DFT results

monoclinic K2Mn3S4 in P2/c, monoclinic / r2SCAN / elastic constant (C11) 49.6 GPa / elastic constant (C12) 13.1 GPa / elastic constant (C13) 20.2 GPa / elastic constant (C22) 55.5 GPa / elastic constant (C23) 21.7 GPa / elastic constant (C33) 51.0 GPa
triclinic C22H8F8 in P-1, triclinic, sulfur-on-fluorine substitution, 2i site at (0.49, 0.99, 0.35), under the growth conditions most favorable for the defect / r²SCAN+rVV10 with HSE06 band edges (remark: further charges may be stable) / formation energy with Fermi level at valence band top (charge -1) 2.36 eV
triclinic C6H4F8N2P4 in P-1, triclinic / r²SCAN+rVV10 / mean electron effective mass 2.50 m_e
tetragonal Ti12Cu3Ni in I4/mmm, tetragonal, ε_[110] = -1%, uniaxial / optB88-vdW / density of states within about 0.4 eV of the Fermi level 1.074 states/eV per atom
orthorhombic Ga2AlAsSb2 in Imm2, orthorhombic / PET-OMat-S (machine-learned potential) / lowest optical phonon at the zone centre (negative if imaginary) 56.55 cm⁻¹
Mg3YZn4 in P4/mmm / PET-OMAD-S (machine-learned potential) / shear modulus (Hill average) 32.51 GPa / Young's modulus (Hill average) 81.83 GPa / elastic constant C11 110.4 GPa / elastic constant C12 13.18 GPa / elastic constant C13 45.22 GPa / elastic constant C33 79.81 GPa
BaAuIn in P-6m2 / PBEsol / lowest optical phonon at the zone centre (negative if imaginary) 65.88 cm⁻¹
hexagonal ScZrSnC in P6_3mc, hexagonal / PBEsol+SOC / superconducting temperature at other mu star (0.10) 0.00 K / superconducting temperature at other mu star (0.16) 0.00 K
orthorhombic NaYUS4 in Imma, orthorhombic / r²SCAN+rVV10 / hole mass (along b) 1.2 m_e / hole mass (along c) 21 m_e / hole mass (along a) 42 m_e
rhombohedral Zn3InAlO6 in R3m, rhombohedral, at T = 600 K / r2SCAN / median speed (heat carriers along the worst direction) 2.6 km/s / median lifetime (heat carriers along the worst direction) 23 ps
tetragonal Ag2InBSe4 in I-4, tetragonal / HSE06 / formation energy -0.35 eV/atom
cubic Cr in Im-3m, cubic, under +6.75% shear between [001] and [110] / r2SCAN / density of states within about 0.2 eV of the Fermi level 0.631 states/eV per atom / mean Fermi velocity 5.596 10⁵ m/s